Computed values

With DFT (r2SCAN), we obtain for CaNi₃B [P4mm] a wavenumber of the lowest-lying optical phonon at the Brillouin zone centre (negative if imaginary) of 170.5 cm^-1.
Calculations on neutral Kr at an interstitial site in Ba₂Ag₄BiAs₃ [P4̄m2] (simulation box of 30 atoms) with DFT (r2SCAN) yield a maximum atomic displacement in the host lattice of 1.390 angstrom.
Calculations on AgSn5 [Cmmm] with DFT (r2SCAN) yield a bare intraband plasma frequency ħω_p of 8.02 eV, a lowest principal unscreened plasma frequency of 5.55 eV, a lowest-energy plasmon of 12.80 eV, a −Re(ε)/Im(ε) at a wavelength of 633 nm of 1.3, a solar energy absorption of an opaque layer of 16 % and a light transmittance τ_v of a 10 nm layer of 13 %.
With DFT (r2SCAN), we obtain for BaB₂S₃O₁₃ [Pnma] an average frequency weighted by the Ba partial VDOS of 100 cm^-1, an average frequency weighted by the B partial VDOS of 821 cm^-1, an average frequency weighted by the S partial VDOS of 693 cm^-1 and an average frequency weighted by the O partial VDOS of 548 cm^-1.
With SevenNet-l3i5 (machine-learned potential), we obtain for UNi₄Zn [F4̄3m] (+2.4% equibiaxial strain in (001)) a strain energy E_s of 6.985 meV atom⁻¹ and an average in-plane normal stress (+ tensile, − compressive) of 3.368 GPa.
Calculations on SrPt₃Ge [I4mm] with DFT (r2SCAN) yield a principal component of the electric field gradient at the strontium site of 2.18 ×10²¹ V/m², a (V_xx − V_yy)/V_zz at the Sr site of 0.00, a magnitude of the Sr quadrupole coupling constant of 16.1 MHz, a highest ν_NQR(Sr) of 2.68 MHz, a principal component of the electric field gradient at the germanium site of -9.85 ×10²¹ V/m² and a (V_xx − V_yy)/V_zz at the Ge site of 0.00.
With r2SCAN with HSE06 band edges, we obtain for Li vacancy in Li2O [Fm-3m] (remark: further charges may be stable) a luminescence band width at 300 K for capture of an electron by the defect with charge 0 of 0.74 eV.
Calculations on CrVO3 [P1] with r2SCAN+U yield an effective mass of electrons of 11.00 mₑ.
Calculations on MnPd₅Sn [P4/mmm] with DFT (r2SCAN) yield a shear elastic modulus of 47.4 GPa, an elastic modulus of 128 GPa, a transverse contraction ratio of 0.35, a D_calc of 10.1 g cm⁻³, a bulk modulus B of 144 GPa and an A^U of 1.7.
Calculations on YRuZn₄ [F4̄3m] with OFR2 yield an enthalpy of formation of -0.31 eV atom⁻¹.
With r2SCAN+rVV10, we obtain for Pt₃Sn (111)/O-ended PtCoO₂ (0001) (delafossite structure) a W_sep of 2.68 J m-2, a W_adh (upper limit 2 × metal surface energy) of 2.68 J m-2 and an interfacial spacing d of 2.11 angstrom.
Calculations on SbSeCl [P3m1] with DFT (r2SCAN) yield a calculated band gap of 1.21 eV.
Calculations on conduction-band electrons in K₂MgCl₄ [I4/mmm] with r2SCAN + spin-orbit coupling yield a S at carrier concentration 1e+18 cm⁻³ and T = 900 K of -526 μV K⁻¹, a S at carrier concentration 1e+19 cm⁻³ and T = 900 K of -330 μV K⁻¹ and a S at carrier concentration 1e+20 cm⁻³ and T = 900 K of -149 μV K⁻¹.
With DFT (r2SCAN), we obtain for the (11-20) surface of Ni3Ag3Sn2 [R-3m] (8.7 Å film) an average DOS within approximately ±0.2 eV of the Fermi level of 0.477 states/eV per atom.
Calculations on CdZn₄Se₂Te₃ [R3m] (at the lattice parameters of CdZn₄S₂Te₃) with DFT-PBEsol (remark: without LO-TO splitting) yield a maximum zone-center phonon frequency (no LO-TO splitting) of 244 cm^-1.
With HSE06+D3, we obtain for CH4N2Se [P21212] (at 1 GPa) an effective mass of electrons of 1.15 mₑ.
With DFT (r2SCAN), we obtain for Ca₂In₃Sn [Pmm2] an interband part of Im ε(ω) at a photon energy of 3 eV of 12 and an interband part of Im ε(ω) at a photon energy of 5 eV of 4.1.
With r2SCAN+rVV10, we obtain for C6H9ClN2 [P-1] a m_e* at 20° from b of 0.88 mₑ, an effective electron mass at 23° to the [11̄1] direction of 3.6 mₑ and an effective electron mass at 20° to the a* axis of 16 mₑ.
Calculations on the (1 0 0) facet of LiAgMoO₄ [I4̄] (7.6 Å thick film) with hybrid DFT (HSE06) yield a surface electron affinity of 3.59 eV.
Calculations on Ba₃Se₂S [P3̄m1] with r2SCAN+rVV10 yield an electron density-of-states effective mass of 1.0 mₑ, a conduction-band effective DOS at 300 K of 2.7e+19 cm⁻³, an energy separation to the next conduction band of 1.40 eV, a valence-band hole effective mass of 0.94 mₑ, a hole density-of-states effective mass of 2.0 mₑ and a VB effective density of states at 300 K of 6.9e+19 cm⁻³.
With DFT (r2SCAN), we obtain for BiSbOS2 [Cmc21] a D_calc of 6.114 g cm⁻³, an average nearest-neighbor distance of 2.386 angstrom, a lattice parameter a of 3.819 angstrom, a unit-cell edge length b of 16.52 angstrom, a cell parameter along the c axis of 7.075 angstrom and a mean shortest distance from Bi to any other atom of 2.334 angstrom.
Calculations on NbV₃ [P4/nmm] with DFT-PBEsol yield a V/N of 14.1 Å3/atom.
Calculations on Ti3NbRh2 [P4/mmm] with DFT (r2SCAN) yield a principal component of the electric field gradient at the niobium site of 9.31 ×10²¹ V/m², a (V_xx − V_yy)/V_zz at the Nb site of 0.00, a magnitude of the Nb quadrupole coupling constant of 72.0 MHz, a highest ν_NQR(Nb) of 12.0 MHz, a principal component of the electric field gradient at the rhodium site of -6.28 ×10²¹ V/m² and a (V_xx − V_yy)/V_zz at the Rh site of 0.00.
With SevenNet-0 (machine-learned potential), we obtain for Mg6CdO7 [I4/mmm] a Voigt–Reuss–Hill shear modulus of 75.91 GPa, a polycrystalline Young's modulus (Hill) of 194.7 GPa, a stiffness matrix element C11 of 266.9 GPa, a stiffness matrix element C12 of 87.11 GPa, a stiffness matrix element C13 of 100.1 GPa and a stiffness matrix element C33 of 234.3 GPa.